Computed values

LiIn$_{2}$BiSeS (Imm2) was studied in r2SCAN meta-GGA, where its cell volume V (12 atoms) equals 344.2 Å³. Within DFT (PBEsol), GaSc$_{2}$N$_{3}$ (Cmcm) is found to have a unit cell volume of 298.7 Å³ and a number of atoms in the cell of 24. Sc2Ru3Ir (R-3m) was studied in MACE-MPA-0 (machine-learned potential), where its unit-cell volume (hexagonal axes) equals 298.4 Å³ and its number of atoms in the cell equals 18. Within EAM (force field), TiAlCu$_{2}$ (P4mm) (remark: doubtful: it relaxed to a cell whose proportions differ from the given one's by over 8%) is found to have a volume of the conventional unit cell (Z = 1) of 58.76 Å³. Zr$_{6}$CN$_{3}$ (R3) was studied in r2SCAN meta-GGA, where its volume of the unit cell (hexagonal axes, Z = 3) equals 441.3 Å³ and its volume per atom equals 14.71 Å³. GeSi$_{2}$P$_{4}$ (P$\bar{4}$2m) was studied in r²SCAN+rVV10, where its unit cell volume equals 133.5 Å³ and its number of atoms in the cell equals 7. Within SOGGA, Pt$_{4}$CuAg$_{3}$Bi$_{8}$ (P$\bar{3}$m1) is found to have a volume of the conventional unit cell of 368.3 Å³ and a number of formula units Z of 1. 1T-SnSe2 (P-3m1) was studied in SevenNet-l3i5+D3(BJ) (machine-learned potential), where its volume of the unit cell (Z = 1) equals 78.60 Å³. LaSI (R-3m) was studied in PET-OMat-S+D3(BJ) (machine-learned potential), where its conventional cell volume (hexagonal axes, 18 atoms) equals 616.3 Å³. KAg2SbS4 (I-42m) was studied in r²SCAN+rVV10, where its unit cell volume equals 393.6 Å³ and its number of atoms in the cell equals 16. Sn$_{3}$STe$_{4}$Se (P1) was studied in rVV10, where its volume of the conventional unit cell equals 272.0 Å³, its number of formula units Z equals 1 and its volume per atom equals 30.22 Å³. Ca$_{3}$Cu$_{2}$Zn$_{2}$Bi$_{4}$ (P$\bar{3}$m1) was studied in r²SCAN+rVV10, where its cell volume V equals 280.2 Å³, its number of formula units Z equals 1 and its volume per atom equals 25.47 Å³. La$_{8}$Te$_{3}$I$_{8}$ (R$\bar{3}$m) was studied in r2SCAN meta-GGA, where its volume of the conventional unit cell (hexagonal axes, 57 atoms) equals 2359 Å³. In2SbAs (P-4m2) was studied in DFT-LDA, where its volume of the conventional unit cell equals 242.7 Å³ and its number of formula units Z equals 2. TiWCN (R3m) was studied in PET-MAD-S 1.6 (machine-learned potential), where its volume of the conventional unit cell (hexagonal axes) equals 121.0 Å³ and its number of formula units Z equals 3. Within DFT (PBEsol), Cu (Fm$\bar{3}$m) is found to have a unit cell volume of 45.22 Å³ and a number of atoms in the cell of 4. FeTi$_{2}$As$_{2}$O$_{10}$ (P2$_{1}$/c) was studied in PBE+U, where its cell volume equals 394.8 Å³ and its number of formula units Z equals 2. Within r2SCAN meta-GGA, Pd$_{4}$Ni (I4/mmm) is found to have a cell volume of 141.6 Å³ and a number of atoms in the cell of 10. Within r²SCAN+D4, B$_{3}$ON$_{2}$F (Pnma) is found to have a unit cell volume (28 atoms) of 268.5 Å³. Within DFT (PBEsol), Ga3AsSb2 (I-4m2) is found to have a conventional cell volume (Z = 2) of 318.6 Å³. Ta$_{4}$GeSiN$_{2}$ (P$\bar{6}$m2) was studied in N12, where its volume of the conventional unit cell (8 atoms) equals 106.9 Å³. Within DFT (PBEsol), Ti3VSi8 (C222) is found to have a unit cell volume (24 atoms) of 322.5 Å³ and a volume per atom of 13.44 Å³. CaLa$_{3}$Si$_{8}$ (P$\bar{4}$m2) was studied in r2SCAN meta-GGA, where its unit cell volume (Z = 1) equals 259.6 Å³. Sn$_{2}$TeI$_{2}$ (R$\bar{3}$m) was studied in r²SCAN+rVV10, where its conventional cell volume (hexagonal axes, 15 atoms) equals 556.0 Å³ and its volume per atom equals 37.07 Å³.